Simulation summary

Task: estimate the DFT (r2SCAN) result for Hf2TaWC4 (Cmmm).
Answer: cell volume (Z = 2) 183.5 Å³

Task: estimate the DFT (r2SCAN) result for AuCu4 (I4/m, #87).
Answer: cell volume 127.4 Å³ and number of atoms in the cell 10

Q: What does DFT (PBEsol) give for pyrite-type N2Pd?
A: The cell volume (Z = 4) is 115.4 Å³.

Q: What does r2SCAN+D3(BJ)-ATM give for β-cristobalite AlPO4 (F-43m)?
A: The cell volume (24 atoms) is 419.0 Å³.

Task: estimate the DFT (r2SCAN) result for Al6NiRu5 (Immm, #71).
Answer: cell volume (Z = 2) 313.0 Å³ and volume per atom 13.04 Å³

Q: What does hybrid DFT (HSE06) give for LaAu2ZnGa2 (P-3m1)?
A: The cell volume is 121.5 Å³, the number of atoms in the cell is 6 and the volume per atom is 20.26 Å³.

Q: What does DFT (LDA) give for SiTi (P4/mmm, #123)?
A: The cell volume (2 atoms) is 27.39 Å³ and the volume per atom is 13.70 Å³.

Task: estimate the DFT (r2SCAN) result for Al3NiTh (I4mm, #107).
Answer: cell volume 184.8 Å³ and number of atoms in the cell 10

Q: What does GFN1-xTB (tight binding) give for GeSi9 (I-4m2, #119)?
A: The cell volume (20 atoms) is 443.9 Å³.

Q: What does PBE+D3(BJ) give for 1T-PtSe2?
A: The cell volume (3 atoms) is 59.35 Å³.

Q: What does hybrid DFT (HSE06) give for Si39C41 (Cm)?
A: The cell volume is 1626 Å³, the number of atoms in the cell is 160 and the volume per atom is 10.16 Å³.

Task: estimate the PET-OMAD-S (machine-learned potential) result for CdHf2MgO6 (Pmn2_1, #31).
Answer: cell volume 234.2 Å³ and number of formula units Z 2

Q: What does DFT (PBEsol) give for Hg2SeTe (P3m1)?
A: The cell volume is 126.7 Å³, the number of formula units Z is 1 and the volume per atom is 31.67 Å³.

Q: What does DFT (PBEsol) give for GaInP2 (Cmmm, #65)?
A: The cell volume is 382.8 Å³, the number of formula units Z is 4 and the volume per atom is 23.92 Å³.

Task: estimate the PET-OMat-S (machine-learned potential) result for Ni4Si3Ge (Pm).
Answer: cell volume 99.98 Å³ and number of formula units Z 1

Task: estimate the PBE+D3(BJ) result for 2H-S2Ta.
Answer: cell volume 110.7 Å³, number of formula units Z 2 and volume per atom 18.44 Å³

Q: What does vdW-DF give for Ba3SrTa2Se9 (P-3m1)?
A: The cell volume (15 atoms) is 486.2 Å³.

Q: What does r2SCAN+rVV10 give for Ca2O8Pt3 (R-3m, #166)?
A: The cell volume (hexagonal axes, 39 atoms) is 509.7 Å³.

Q: What does r2SCAN+rVV10 give for Ca2H2O3 (P-3m1, #164)?
A: The cell volume (Z = 1) is 82.04 Å³.

Q: What does DFT (r2SCAN) give for C2Hf3 (P6_3/mmc, #194)?
A: The cell volume (10 atoms) is 151.4 Å³.

Task: estimate the DFT (r2SCAN) result for AuCa2 (I4/mmm, #139).
Answer: cell volume 176.8 Å³ and number of atoms in the cell 6

Q: What does r2SCAN+SOC give for SnGe (P-6m2)?
A: The cell volume is 115.1 Å³ and the number of formula units Z is 2.

Q: What does DFT (LDA) give for Au4CuIn (C2/m, #12)?
A: The cell volume is 197.8 Å³ and the number of formula units Z is 2.

Q: What does r2SCAN+rVV10 give for Hf9PdZn3Pb (Amm2)?
A: The cell volume (56 atoms) is 1128 Å³ and the volume per atom is 20.14 Å³.